formula; symmetry; functional; result
K2BaMo2O8 (potassium barium molybdenum oxide); R-3m; r2SCAN+SOC; "VB spin splitting 0.00 meV; valence-band spin-splitting constant 0.00 eV Å; spin splitting ΔCB 0.00 meV; conduction-band spin-splitting coefficient α 0.00 eV Å"
HfNbAs (hafnium niobium arsenide); Pnma; r²SCAN; formation enthalpy -0.89 eV/atom
PdTi4S8 (palladium titanium sulfide); C2/m; r²SCAN; ρλ along the worst axis 94.9 ×10⁻¹⁶ Ω m²
Ba3V2S7 (barium vanadium sulfide); P63; r2SCAN+rVV10; "maximum phonon wavenumber 517 1/cm; highest LO phonon frequency at Γ 511 1/cm; ⟨ωph⟩ 192 1/cm; Debye temperature θD from the average phonon frequency 369 K; largest phonon band gap 96 1/cm; vibrational zero-point energy 35.7 meV/atom"